First-principles data

r²SCAN+U run on LiCo2F6 (space group C2/c, monoclinic) finished: unit cell volume (36 atoms) = 375.5 Å³, volume per atom = 10.43 Å³
PBEsol run on CsRb3As4O8 (space group Pm, monoclinic) finished: unit cell volume = 325.7 Å³, number of formula units Z = 1, volume per atom = 20.36 Å³
MACE-MPA-0 (machine-learned potential) run on Nb2Pd (space group I4/mcm, tetragonal) finished: unit cell volume (Z = 4) = 210.7 Å³
PBEsol run on NaLiTaNbO6 (space group R3, rhombohedral) finished: unit cell volume (hexagonal axes) = 339.4 Å³, number of formula units Z = 3
PBEsol run on RuCoPbO6 (space group P312, trigonal) finished: unit cell volume = 108.9 Å³, number of formula units Z = 1
MACE-MPA-0 (machine-learned potential) run on InYAl4N6 (space group Cm, monoclinic) finished: unit cell volume = 302.6 Å³, number of atoms in the cell = 24
PET-OMAD-S (machine-learned potential) run on HfSiO4 (space group Cmmm, orthorhombic) finished: unit cell volume = 121.2 Å³, number of atoms in the cell = 12
r²SCAN+rVV10 run on Rb4I3Br (space group R-3m, rhombohedral) finished: unit cell volume (hexagonal axes) = 1113 Å³, number of formula units Z = 3
LDA run on Ag2YInSe4 (space group I-4, tetragonal) finished: unit cell volume = 437.9 Å³, number of formula units Z = 2
PET-OMat-S (machine-learned potential) run on SnGeC2Si8 (space group Cm, monoclinic) finished: unit cell volume = 424.6 Å³, number of formula units Z = 2
r2SCAN run on Sr6C (space group P-1, triclinic) finished: unit cell volume (Z = 6) = 2030 Å³, volume per atom = 48.33 Å³
PBEsol run on MgSc2Zn (space group P4mm, tetragonal) finished: unit cell volume = 82.02 Å³, number of formula units Z = 1, volume per atom = 20.50 Å³